| crystal | space group | theory | mean distance between the lead site and the 4 closest atoms [Å] |
|---|---|---|---|
| PbHg2S2Se | C2 | r2SCAN+rVV10 | 2.895 |